First-principles data

Q: What does HSE06 give for an interstitial Cu atom in amorphous Sc40O60 (at.%) (remark: this method failed its lab check; a learned potential made the glass)?
A: The standard deviation over sites of the transition level above valence band (+2/+1) is 0.56 eV, the standard deviation over sites of the transition level above valence band (+1/0) is 0.25 eV, the standard deviation over sites of the transition level above valence band (0/-1) is 0.17 eV and the standard deviation over sites of the transition level above valence band (+1/-1) is 0.17 eV.

Q: What does HSE06 give for Ti incorporated on the Zr site in amorphous Zr18.18Al18.18O63.64 (at.%) (remark: this method failed its lab check; a learned potential made the glass)?
A: The standard deviation over sites of the transition level above valence band (0/-1) is 0.36 eV.

Task: estimate the HSE06 result for Pd incorporated on the Si site in amorphous Si40N40O20 (at.%) (remark: this method failed its lab check in oxides; a learned potential made the glass).
Answer: standard deviation over sites of the transition level above valence band (-1/-2) 0.45 eV

Q: What does HSE06 give for an interstitial F atom in amorphous La20Al20O60 (at.%) (remark: this method failed its lab check; a learned potential made the glass; the carrier often lies away from the defect)?
A: The standard deviation over sites of the transition level above valence band (0/-1) is 0.16 eV.

Task: estimate the HSE06 result for S incorporated on the O site in amorphous Ge33.33O66.67 (at.%) (remark: this method failed its lab check; a learned potential made the glass; often metastable).
Answer: standard deviation over sites of the transition level above valence band (0/-1) 0.30 eV

Task: estimate the HSE06 result for Ce incorporated on the Zr site in amorphous Zr33.33O66.67 (at.%) (remark: this method failed its lab check; a learned potential made the glass; the carrier often lies away from the defect).
Answer: standard deviation over sites of the transition level above valence band (+1/0) 0.18 eV

Q: What does HSE06 give for Li on Hf's site in amorphous HfO2 (remark: this method failed its lab check; a learned potential made the glass)?
A: The standard deviation over sites of the transition level above valence band (-1/-2) is 0.16 eV, the standard deviation over sites of the transition level above valence band (-2/-3) is 0.20 eV and the standard deviation over sites of the transition level above valence band (-1/-3) is 0.12 eV.

Q: What does HSE06 give for Cd on Hf's site in amorphous HfAl2O5 (remark: this method failed its lab check; a learned potential made the glass)?
A: The standard deviation over sites of the transition level above valence band (0/-1) is 0.40 eV, the standard deviation over sites of the transition level above valence band (-1/-2) is 0.20 eV and the standard deviation over sites of the transition level above valence band (0/-2) is 0.17 eV.

Task: estimate the HSE06 result for an interstitial Ag atom in amorphous W25O75 (at.%) (remark: this method failed its lab check; a learned potential made the glass; the carrier often lies away from the defect).
Answer: standard deviation over sites of the transition level above valence band (+1/0) 0.18 eV and standard deviation over sites of the transition level above valence band (0/-1) 0.13 eV

Q: What does HSE06 give for C on O's site in amorphous Nb2O5 (remark: this method failed its lab check; a learned potential made the glass)?
A: The standard deviation over sites of the transition level above valence band (+2/+1) is 0.34 eV, the standard deviation over sites of the transition level above valence band (+1/0) is 0.42 eV, the standard deviation over sites of the transition level above valence band (+2/0) is 0.29 eV, the standard deviation over sites of the transition level above valence band (0/-2) is 0.19 eV and the standard deviation over sites of the transition level above valence band (+1/-2) is 0.18 eV.

Q: What does HSE06 give for interstitial H in amorphous TiO2 (remark: this method failed its lab check; a learned potential made the glass; the carrier often lies away from the defect)?
A: The standard deviation over sites of the transition level above valence band (+1/0) is 0.15 eV.

Task: estimate the HSE06 result for Pd incorporated on the Ta site in amorphous Ta28.57O71.43 (at.%) (remark: this method failed its lab check; a learned potential made the glass).
Answer: standard deviation over sites of the transition level above valence band (0/-1) 0.29 eV, standard deviation over sites of the transition level above valence band (-1/-2) 0.44 eV, standard deviation over sites of the transition level above valence band (-2/-3) 0.31 eV, standard deviation over sites of the transition level above valence band (-3/-4) 0.47 eV, standard deviation over sites of the transition level above valence band (0/-2) 0.17 eV and standard deviation over sites of the transition level above valence band (-1/-3) 0.35 eV